Calculated properties

compound  symmetry  theory  result
SrMg6Ga4  P-6m2  r²SCAN  EFG V_zz (Sr) -1.14 ×10²¹ V/m²; η of the EFG at Sr 0.00; magnitude of the Sr quadrupole coupling constant 8.43 MHz; highest ν_NQR(Sr) 1.40 MHz
ordered CaAuIn0.5Ga1.5  Cm, no. 8  r²SCAN  EFG V_zz (In) -6.00 ×10²¹ V/m²; η of the EFG at In 0.27; magnitude of the In quadrupole coupling constant 112 MHz; highest ν_NQR(In) 18.5 MHz